{"formula": "CsTaTe2", "sg": "P21/m", "xc": "DFT-r2SCAN", "magnetic moment per atom [μB per atom]": 0.0}
{"formula": "AtNTh", "sg": "P4/nmm", "xc": "r2SCAN+D4", "magnetic moment per atom [μB per atom]": 0.0}
{"formula": "Mn2NaP2Rb", "sg": "P4/nmm", "xc": "DFT-r2SCAN", "magnetic moment per atom [μB per atom]": 0.0}
{"formula": "KLiMnTe2", "sg": "I-4m2", "xc": "r2SCAN+rVV10", "magnetic moment per atom [μB per atom]": 0.0}
{"formula": "La4Mn3O12", "sg": "P-1", "xc": "DFT-r2SCAN", "magnetic moment per atom [μB per atom]": 0.0}
{"formula": "Ge6Ni31Si6", "sg": "P321", "xc": "DFT-r2SCAN", "magnetic moment per atom [μB per atom]": 0.0}
{"formula": "As2HfNi4", "sg": "P42/mnm", "xc": "r2SCAN+rVV10", "magnetic moment per atom [μB per atom]": 0.0}
{"formula": "Ni2AgGe", "sg": "Fm-3m", "case": "on the lattice of Ni2AgSn", "xc": "DFT-PBEsol", "magnetic moment per atom [μB per atom]": 0.0}
{"formula": "Mo2IrB2", "sg": "Pnnm", "xc": "DFT-r2SCAN", "magnetic moment per atom [μB per atom]": 0.0}
{"formula": "HNO2V4", "sg": "Pm", "xc": "DFT-r2SCAN", "magnetic moment per atom [μB per atom]": 0.1}
{"formula": "Li2MgGeO4", "sg": "P4122", "xc": "DFT-r2SCAN", "magnetic moment per atom [μB per atom]": 0.0}
{"formula": "beta-Bi2Pd", "xc": "DFT-PBE", "magnetic moment per atom [μB per atom]": 0.0}
{"formula": "BaMoO6Si2", "sg": "I4/m", "xc": "r2SCAN+U", "magnetic moment per atom [μB per atom]": 0.0}
{"formula": "AlAuYb", "sg": "Pnma", "xc": "DFT-r2SCAN", "magnetic moment per atom [μB per atom]": 0.0}
{"formula": "Cl6ErSc", "sg": "R-3", "xc": "r2SCAN+rVV10", "remark": "4f moments left out", "magnetic moment per atom [μB per atom]": 0.0}
{"formula": "CaLa2Si2Te2", "sg": "P-3m1", "xc": "DFT-r2SCAN", "magnetic moment per atom [μB per atom]": 0.0}
{"formula": "dicobalt arsenide", "sg": "P-62m", "xc": "DFT-r2SCAN", "magnetic moment per atom [μB per atom]": 0.4}
{"formula": "RbTaB6O12", "sg": "R3", "xc": "r2SCAN+rVV10", "magnetic moment per atom [μB per atom]": 0.0}
{"formula": "Cu2N4PV", "sg": "I-4", "xc": "r2SCAN+rVV10", "magnetic moment per atom [μB per atom]": 0.0}
{"formula": "CePtSb", "sg": "P63mc", "xc": "DFT-r2SCAN", "magnetic moment per atom [μB per atom]": 0.3}
{"formula": "SmPd2Si2", "sg": "I4/mmm", "xc": "DFT-r2SCAN", "remark": "4f moments left out", "magnetic moment per atom [μB per atom]": 0.0}
{"formula": "AlF9H3Y", "sg": "R3", "xc": "DFT-r2SCAN", "magnetic moment per atom [μB per atom]": 0.0}
{"formula": "CaLaSi2", "sg": "Amm2", "xc": "DFT-r2SCAN", "magnetic moment per atom [μB per atom]": 0.0}
{"formula": "Cu3Au-type Pt3Sn", "xc": "DFT-PBE", "magnetic moment per atom [μB per atom]": 0.0}
{"formula": "GeIr3Mg2", "sg": "P4/mmm", "xc": "DFT-r2SCAN", "magnetic moment per atom [μB per atom]": 0.0}
{"formula": "Ac5SbSe4", "sg": "R-3m", "xc": "r2SCAN+rVV10", "magnetic moment per atom [μB per atom]": 0.0}
{"formula": "hexagonal GaO3Y", "sg": "P63cm", "xc": "DFT-r2SCAN", "magnetic moment per atom [μB per atom]": 0.0}
{"formula": "BNbSiTa2", "sg": "Cmmm", "xc": "DFT-PBE", "magnetic moment per atom [μB per atom]": 0.0}
{"formula": "GdHg2", "sg": "P6/mmm", "xc": "DFT-r2SCAN", "magnetic moment per atom [μB per atom]": 2.5}
{"formula": "GeI2SnTe", "sg": "P3m1", "xc": "r2SCAN+rVV10", "magnetic moment per atom [μB per atom]": 0.0}
{"formula": "BiScTe3", "sg": "C2/m", "xc": "r2SCAN+rVV10", "magnetic moment per atom [μB per atom]": 0.0}
{"formula": "LiMnO4V", "sg": "Pc", "xc": "r2SCAN+U", "magnetic moment per atom [μB per atom]": 0.0}